At the DFT-HSE06 level, F on O's site in amorphous Nb2O5 (mean over sites) (remark: this method failed its lab check; a learned potential made the glass; only 2 of 6 sites gave a value) shows an effective electron–electron correlation energy U (charge state 0) of 0.12 eV.

At the DFT-HSE06 level, S on O's site in amorphous HfAl2O5 (mean over sites) (remark: this method failed its lab check; a learned potential made the glass) shows an effective electron–electron correlation energy U (charge state +1) of -0.98 eV.